First-principles data

We ran DFT-r2SCAN on tetragonal Ru8Rh in I4/mmm and found that its unit-cell volume (Z = 2) is 244.1 Å³. We ran r²SCAN+rVV10 on KNaCaHgBiP in Pmc21 and found that its volume of the unit cell is 325.6 Å³, its number of atoms in the cell is 12 and its volume per atom is 27.13 Å³. We ran DFT-PBE on tetragonal BaCaSn2O6 in P4/mmm and found that its unit cell volume is 140.0 Å³ and its number of atoms in the cell is 10. We ran DFT-r2SCAN on double perovskite Ba2MgWO6 and found that its unit cell volume (40 atoms) is 534.0 Å³.